DFT results

r²SCAN+rVV10 gives LaInSb2 in P4/mmm a ρλ product along the least favorable axis of 16.5 ×10⁻¹⁶ Ω m². DFT (r2SCAN) predicts that orthorhombic Ag1 Au4 Cu2 in Pbam has a ρλ product along the least favorable axis of 13.6 ×10⁻¹⁶ Ω m².